Q: What does PBEsol give for ordered Ta0.5Nb0.5VO5 in Amm2, orthorhombic?
A: The lowest q = 0 optical phonon frequency ν_opt (minus sign if imaginary) is -79.55 cm-1, the relative permittivity εr (electronic contribution, averaged over directions) is 5.400 and the polarization-averaged long-wavelength refractive index is 2.324.

Task: estimate the HSE12s result for Nb2Pd in Fmmm (-0.5% biaxial strain in the (100) plane).
Answer: lowest q = 0 optical phonon frequency ν_opt (minus sign if imaginary) 86.03 cm-1

Q: What does r2SCAN give for CuAgCoBr4 in I-4, tetragonal?
A: The lowest q = 0 optical phonon frequency ν_opt (minus sign if imaginary) is 35.27 cm-1.

Task: estimate the HISS result for C40 VSi2 in P6222.
Answer: lowest q = 0 optical phonon frequency ν_opt (minus sign if imaginary) 170.1 cm-1

Q: What does r2SCAN+rVV10 give for r-BN (-1% biaxial strain in the (0001) plane)?
A: The lowest q = 0 optical phonon frequency ν_opt (minus sign if imaginary) is 756.5 cm-1.

Task: estimate the CHGNet 0.3.0 (machine-learned potential) result for ScMnAsO in P4/nmm, tetragonal (+1% biaxial strain in the (001) plane, other dimensions held).
Answer: lowest q = 0 optical phonon frequency ν_opt (minus sign if imaginary) -46.30 cm-1

Task: estimate the r2SCAN result for ScTlS2 in R-3m, rhombohedral.
Answer: lowest q = 0 optical phonon frequency ν_opt (minus sign if imaginary) 52.74 cm-1, average lattice thermal conductivity at 300 K 2.215 W/m·K, phonon thermal conductivity κph in the plane normal to c at 300 K 2.822 W/m·K, phonon thermal conductivity along the c-axis at 300 K 1.003 W/m·K and κl,avg (300 K, no isotope scattering) 2.223 W/m·K

Task: estimate the HSE12s result for Pd3Hg in I4/mmm.
Answer: lowest q = 0 optical phonon frequency ν_opt (minus sign if imaginary) 115.1 cm-1